Simulation summary

TaNb2Ru3Ni3Cu3 (space group P-1)
functional: DFT (PBEsol)
unit cell volume: 156.2 Å³
number of formula units Z: 1
volume per atom: 13.01 Å³